DFT results

We ran r²SCAN+rVV10 on rhombohedral RuNi$_{2}$Ge$_{4}$ in R$\bar{3}$m, No. 166 and found that its unit cell volume (hexagonal axes, Z = 3) is 310.5 Å³.
We ran r²SCAN+rVV10 on half-Heusler TiPdSn and found that its unit cell volume (12 atoms) is 232.6 Å³.
We ran r2SCAN on orthorhombic LuCN$_{2}$F in Cmcm, No. 63 and found that its unit cell volume is 225.4 Å³ and its number of formula units Z is 4.
When hexagonal rubidium magnesium trifluoride is calculated with r2SCAN, the unit cell volume (Z = 6) is 417.3 Å³.
We ran r2SCAN on tetragonal V$_{4}$CoIr$_{4}$ in I4/mmm, No. 139 and found that its unit cell volume (Z = 2) is 240.3 Å³.
We ran Stillinger-Weber (force field) on cubic zinc telluride and found that its unit cell volume (8 atoms) is 227.1 Å³ and its volume per atom is 28.39 Å³.
When La2SeO5 in Aem2 is calculated with PET-OMAD-S (machine-learned potential), the unit cell volume is 1105 Å³ and the number of formula units Z is 8.
When monoclinic osmium digermanide in C2/m, No. 12 is calculated with MS2, the unit cell volume (12 atoms) is 183.8 Å³ and the volume per atom is 15.32 Å³.
When tetragonal LiCd$_{2}$InTe$_{4}$ in I$\bar{4}$2m, No. 121 is calculated with HSE06, the unit cell volume (Z = 2) is 548.0 Å³.
We ran r²SCAN+D3(BJ)-ATM on hexagonal CsCaAt$_{3}$ in P6$_{3}$/mmc, No. 194 and found that its unit cell volume is 491.5 Å³ and its number of atoms in the cell is 10.
When tetragonal Nb$_{2}$CoIrPb$_{2}$ in P$\bar{4}$m2, No. 115 is calculated with PBEsol, the unit cell volume (6 atoms) is 115.1 Å³.
When monoclinic Ba$_{3}$IrIn in P2$_{1}$/c, No. 14 is calculated with r2SCAN, the unit cell volume (20 atoms) is 787.8 Å³.